With r2SCAN+U, we obtain for tetragonal F₆NiPdTl₂ [P4/mmm, tetragonal] a conventional cell volume (20 atoms) of 296.4 Å³.
With DFT-PBEsol, we obtain for rock-salt GaTe [Fm-3m, cubic] a conventional cell volume of 194.5 Å³, a number of atoms in the cell of 8 and a volume per atom of 24.31 Å³.
With DFT-HSE06, we obtain for Ga3Al2BN6 [P3m1] a conventional cell volume of 121.8 Å³ and a number of atoms in the cell of 12.
Calculations on tetragonal HfSe₄Sr₂ [I4/mmm, tetragonal] with WC yield a conventional cell volume of 401.8 Å³ and a number of formula units Z of 2.
With r2SCAN+rVV10, we obtain for cubic Cd₃P₈Si₆ [P4₃32, cubic] a conventional cell volume of 1452 Å³, a number of formula units Z of 4 and a volume per atom of 21.35 Å³.
With DFT-r2SCAN, we obtain for orthorhombic Ir₃Y₃Zn [Cmcm, orthorhombic] a conventional cell volume (28 atoms) of 574.6 Å³.
Calculations on orthorhombic AuBr [Cmme, orthorhombic] with rev-vdW-DF2 yield a conventional cell volume of 224.0 Å³, a number of atoms in the cell of 8 and a volume per atom of 28.00 Å³.
With DFT-PBEsol, we obtain for hexagonal CaMgSi [P6₃/mmc, hexagonal] a conventional cell volume of 132.2 Å³ and a number of formula units Z of 2.
With DFT (LDA), we obtain for monoclinic GeSi₃ [Cc, monoclinic] a conventional cell volume of 296.6 Å³, a number of formula units Z of 4 and a volume per atom of 18.54 Å³.
Calculations on CuAu-ordered GaAlAs2 [P-4m2] with DFT-PBEsol yield a conventional cell volume (4 atoms) of 91.20 Å³.
With PET-OMat-S (machine-learned potential), we obtain for orthorhombic AgScZn₆ [Amm2, orthorhombic] a conventional cell volume (48 atoms) of 783.6 Å³ and a volume per atom of 16.33 Å³.
Calculations on triclinic AsCd₂CsKSb [P1, triclinic] with DFT-HSE06 yield a conventional cell volume of 795.9 Å³ and a number of formula units Z of 4.